Calculated properties

When Sr diffusion via vacancies in orthorhombic Cu$_2$O$_3$Sr in Cmmm, no. 65 (ion charge: 2, path: the easiest that leads in all three directions) is calculated with r2SCAN on a learned potential's paths, the energy barrier for 3D migration is 3.75 eV.
We ran r2SCAN on a learned potential's paths on Ge diffusing interstitially in orthorhombic GeNiTi in Pnma, no. 62 (path: the easiest that leads in all three directions) and found that its energy barrier for 3D migration is 1.05 eV.
We ran r2SCAN on a learned potential's paths on Y diffusion via vacancies in rhombohedral yttrium oxyfluoride (ion charge: 3, path: the easiest that leads in all three directions) and found that its energy barrier for 3D migration is 3.86 eV.